Computed values

BeGeSb2 in I-42d by DFT (r2SCAN) (remark: doubtful: the gap is so narrow that the bands may be inverted) => mean electron mass 0.27 electron masses
fluorite-type strontium chloride in Fm3̄m by r2SCAN+rVV10 => mean electron mass 0.63 electron masses
LiPbPO₄ in Pna2₁ by DFT (r2SCAN) => mean electron mass 0.89 electron masses
strontium metaantimonate (SrSb₂O₆) in P6₃/mcm by DFT (r2SCAN) => mean electron mass 0.44 electron masses
CsNaPbS₂ in C2/m by r2SCAN+rVV10 => mean electron mass 0.92 electron masses
KBi₄F₁₃ in I4̄ by DFT (r2SCAN) => mean electron mass 2.10 electron masses
K₂PuSnBr₈ in P2/m by r2SCAN+rVV10 => mean electron mass 3.40 electron masses
ordered Cs₁.₅Na₀.₅BeCl₄ in P3̄m1 by r2SCAN+rVV10 => mean electron mass 0.41 electron masses